Simulation summary

At the r2SCAN+U level, Br9Cs3Pu2Rb (space group C2/m) shows a charge-current spin polarization P_j of 100 %.